Simulation summary

At the r2SCAN level, Sc2IrPt (space group Fm-3m) shows a number of electrons in occupied 3d states per Sc atom of 1.8, a Sc 3d-band center vs. E$_F$ (occupied states) of -3.16 eV, a number of electrons in occupied 5d states per Ir atom of 8.1, an Ir 5d-band center vs. E$_F$ (occupied states) of -2.99 eV, a number of electrons in occupied 5d states per Pt atom of 9.0 and a Pt 5d-band center vs. E$_F$ (occupied states) of -4.02 eV. At the r2SCAN+U level, TlMn$_2$SnO$_6$ (space group P1) shows a number of electrons in occupied 5s states per Sn atom of 0.7, a band center ε_5s − E$_{VBM}$ of occupied Sn states of -7.34 eV, a number of electrons in occupied 5p states per Sn atom of 0.9, a band center ε_5p − E$_{VBM}$ of occupied Sn states of -4.96 eV, a number of electrons in occupied 2p states per O atom of 5.0 and a band center ε_2p − E$_{VBM}$ of occupied O states of -3.64 eV. According to r2SCAN, NH4AgBr3 (space group P-4m2) has a number of electrons in occupied 4d states per Ag atom of 9.6, an Ag 4d-band center vs. E$_F$ (occupied states) of -3.75 eV, a number of electrons in occupied 2p states per N atom of 4.2, a N 2p-band center vs. E$_F$ (occupied states) of -8.90 eV, a number of electrons in occupied 1s states per H atom of 0.4 and a H 1s-band center vs. E$_F$ (occupied states) of -8.90 eV. According to r2SCAN+U, Ca$_3$NpO$_6$ (space group R$\bar{3}$) has a number of electrons in occupied 6d states per Np atom of 1.7, a band center ε_6d − E$_{VBM}$ of occupied Np states of -2.91 eV, a number of electrons in occupied 5f states per Np atom of 3.5, a band center ε_5f − E$_{VBM}$ of occupied Np states of -1.17 eV, a number of electrons in occupied 2p states per O atom of 4.9 and a band center ε_2p − E$_{VBM}$ of occupied O states of -1.72 eV.